Computed values

compound & space group & method & minimum direct gap minus fundamental gap from HSE06 with spin-orbit coupling [eV] & E$_g$(HSE06) − E$_g$(HSE06+SOC) [eV] \\
\hline
cubic PtGeSe & P2$_1$3, cubic & HSE06 with spin-orbit coupling & 0.43 & -0.02 \\